- rock-salt BaTe [No. 225]: r2SCAN+SOC valence split off energy 0.83 eV, valence spin splitting 0.00 meV, valence spin splitting coefficient α 0.00 eV Å, conduction spin splitting 0.00 meV, conduction spin splitting coefficient α 0.00 eV Å
- Ga2Te2Se [Cc], at 300 K: r2SCAN+rVV10 median free path (heat carriers) 50 nm, median speed (heat carriers) 1.6 km/s, median lifetime (heat carriers) 29 ps
- Ba4BiSe2 [No. 141]: r2SCAN+rVV10 quadrupole coupling size (Bi) 44.7 MHz, highest NQR line (Bi) 7.46 MHz, field gradient Vzz (Se) -3.51 ×10²¹ V/m², field gradient's asymmetry (Se) 0.10
- Ag2SnSe2S [No. 36], vacant Sn site, growth conditions giving the lowest defect formation energy: r2SCAN+rVV10 with HSE06 band edges formation energy with Fermi level at valence band top (charge -1) 1.83 eV, formation energy with Fermi level at valence band top (charge -2) 2.89 eV, formation energy with Fermi level at valence band top (charge -3) 4.23 eV
- TiCu2Au3 [No. 123]: r2SCAN meta-GGA mean Bader basin volume (Ti) 10.5 Å³, mean Bader basin volume (Cu) 11.0 Å³, mean Bader basin volume (Au) 19.8 Å³
- CuMo2O7 [No. 5]: r2SCAN meta-GGA (remark: without LO-TO splitting) highest zone-center phonon frequency 994 cm-1